Simulation summary

Q: What does r²SCAN give for Sr₂Pd₄SnGe₃ (P4̄m2)?
A: The per-atom electron population of the occupied Ge(4s) states is 1.5, the Ge 4s-band center vs. EF (occupied states) is -8.68 eV, the per-atom electron population of the occupied Ge(4p) states is 3.0 and the Ge 4p-band center vs. EF (occupied states) is -2.99 eV.